Calculated properties

manganese cobalt silicide (MnCoSi₄) (space group Pmmm, #47) by r2SCAN => cell volume (Z = 1) 75.00 Å³, volume per atom 12.50 Å³
Ir1 Os1 P7 Si1 (space group Pc, #7) by r2SCANh => volume of the unit cell 312.4 Å³, number of formula units Z 2
double perovskite Sr₂NiUO₆ by r2SCAN+U => volume of the unit cell (20 atoms) 272.4 Å³
As1 In3 P2 (space group P3m1, #156) by LDA => unit-cell volume 153.4 Å³, number of atoms in the cell 6, volume per atom 25.57 Å³
YTi₆Sn₄ intermetallic (space group R3̄m, #166) by r2SCAN => volume of the conventional unit cell (hexagonal axes, Z = 3) 668.2 Å³
PdSn₃ intermetallic (space group Cmce, #64) by PBEsol => conventional cell volume (Z = 8) 716.8 Å³, volume per atom 22.40 Å³
ordered Cd₀.₇₅Hg₀.₂₅O (space group Pm3̄m, #221) by PBEsol => cell volume 105.8 Å³, number of atoms in the cell 8
As3 Ga2 P1 Si1 Zn1 (space group Cm, #8) by HISS => unit-cell volume (Z = 2) 339.4 Å³